Simulation summary

Au2NY6 [#14] | DFT (r2SCAN) | formation energy -0.89 eV/atom
F12MnOs2 [#2] | r2SCAN+U+rVV10 | formation energy -2.19 eV/atom